stack of two BaPSe3 monolayers
functional: r2SCAN+rVV10
interfacial normal stiffness: 61.9 GPa/nm
interfacial shear stiffness: 9.6 GPa/nm
vdW gap between facing atomic planes: 3.129 Å

stack of two TaIrTe4 monolayers
functional: r2SCAN+rVV10
interfacial normal stiffness: 54.6 GPa/nm
interfacial shear stiffness: 19.8 GPa/nm
vdW gap between facing atomic planes: 2.782 Å

stack of two NiO2 monolayers
functional: r2SCAN+rVV10
remark: this method failed a lab check: normal stiffness
interfacial normal stiffness: 97.7 GPa/nm

bilayer TaFeTe4
functional: r2SCAN+rVV10
interfacial normal stiffness: 53.5 GPa/nm
interfacial shear stiffness: 18.2 GPa/nm
vdW gap between facing atomic planes: 2.815 Å

stack of two SnP2S6 monolayers
functional: r2SCAN+rVV10
interfacial normal stiffness: 49.6 GPa/nm
interfacial shear stiffness: 12.5 GPa/nm
vdW gap between facing atomic planes: 3.21 Å

stack of two BiOBr monolayers
functional: r2SCAN+rVV10
remark: this method failed a lab check: normal stiffness
interfacial normal stiffness: 40.4 GPa/nm

bilayer CoPtTe4
functional: r2SCAN+rVV10
interfacial normal stiffness: 89.4 GPa/nm
interfacial shear stiffness: 26.4 GPa/nm
vdW gap between facing atomic planes: 2.751 Å